r2SCAN gives the strontium rhodium arsenide Sr₂Rh₃As₂ (C2/m) an energy above hull of 123 meV/atom, a cohesive energy of 4.40 eV/atom, a states at Fermi level of 0.47 per eV per atom, an unenhanced Sommerfeld coefficient of 7.77 mJ/(mol K²) and a density of 7.22 g/cm³.
r2SCAN gives intermetallic Mg₂Au₂Bi (P4/mbm) an energy above hull of 88 meV/atom, a cohesive energy of 2.91 eV/atom, a states at Fermi level of 0.33 per eV per atom, an unenhanced Sommerfeld coefficient of 3.90 mJ/(mol K²), a density of 10.49 g/cm³ and a formation energy with spin-orbit coupling of -0.387 eV/atom.
r2SCAN+rVV10 predicts that InSbTe₂ (R3m) has an energy above hull of 135 meV/atom, a cohesive energy of 2.77 eV/atom, a states at Fermi level of 0.05 per eV per atom, an unenhanced Sommerfeld coefficient of 0.44 mJ/(mol K²), a density of 6.24 g/cm³ and a formation energy with spin-orbit coupling of -0.146 eV/atom.
r2SCAN predicts that intermetallic Ta₄NbSn (C2/m) has an energy above hull of 93 meV/atom, a cohesive energy of 6.94 eV/atom, a states at Fermi level of 0.75 per eV per atom, an unenhanced Sommerfeld coefficient of 10.56 mJ/(mol K²), a density of 13.89 g/cm³ and a formation energy with spin-orbit coupling of -0.032 eV/atom.